r²SCAN predicts that tetragonal BaMgGe (P4/nmm) has a formation enthalpy of -0.64 eV per atom. r²SCAN+rVV10 gives tetragonal KAuCdPo2 (I-4m2) a formation enthalpy of -0.42 eV per atom.